1. TiNb2Te6 (C2/m): r2SCAN+rVV10 log moment slope with log volume 9.87, hydrostatic bulk modulus 23.7 GPa
2. ScFe2B2 (I4/mmm): r²SCAN log moment slope with log volume 1.11, hydrostatic bulk modulus 206 GPa
3. Gd4Sb3 (I-43d): r2SCAN+rVV10 log moment slope with log volume 0.03, hydrostatic bulk modulus 69.1 GPa
4. Co5IrGa6 (Cmmm): r²SCAN log moment slope with log volume 2.62, hydrostatic bulk modulus 188 GPa
5. BaEu2NiO5 (Immm): r2SCAN+U log moment slope with log volume 0.08, hydrostatic bulk modulus 132 GPa
6. ScNiIrSi2 (I-4m2): r²SCAN log moment slope with log volume 12.6, hydrostatic bulk modulus 165 GPa
7. Sr2MgCu2 (Immm): r²SCAN log moment slope with log volume 0.15, hydrostatic bulk modulus 33.2 GPa
8. Mg2Ir2Zn (P4/mbm): r²SCAN log moment slope with log volume 2.18, hydrostatic bulk modulus 120 GPa